Task: estimate the DFT (r2SCAN) result for half-Heusler PbPtZr.
Answer: cell volume V (12 atoms) 270.1 Å³ and volume per atom 22.51 Å³

Q: What does r²SCAN+rVV10 give for orthorhombic barium strontium lead sulfide (Ba<sub>2</sub>SrPbS<sub>4</sub>) (space group Imma, No. 74)?
A: The cell volume V (Z = 4) is 946.9 Å³.

Q: What does DFT (r2SCAN) give for monoclinic intermetallic Y<sub>4</sub>Ni<sub>2</sub>Zn<sub>3</sub> (space group P2/m, No. 10)?
A: The cell volume V (9 atoms) is 184.9 Å³ and the volume per atom is 20.54 Å³.

Task: estimate the DFT (r2SCAN) result for hexagonal Co<sub>3</sub>ScGeC (space group P6/mmm, No. 191).
Answer: cell volume V 137.8 Å³ and number of formula units Z 2

Q: What does DFT (r2SCAN) give for rhombohedral Ba<sub>3</sub>GeO (space group R-3, No. 148)?
A: The cell volume V (hexagonal axes) is 1016 Å³, the number of formula units Z is 6 and the volume per atom is 33.85 Å³.

Task: estimate the DFT (r2SCAN) result for orthorhombic intermetallic NbIr<sub>2</sub> (space group Immm, No. 71).
Answer: cell volume V (6 atoms) 91.86 Å³

Q: What does SCAN give for cubic intermetallic RhMn (space group Pm-3m, No. 221)?
A: The cell volume V is 27.62 Å³ and the number of formula units Z is 1.

Q: What does DFT (r2SCAN) give for tetragonal BeGeAs<sub>2</sub> (space group I-42d, No. 122)?
A: The cell volume V (Z = 4) is 317.3 Å³.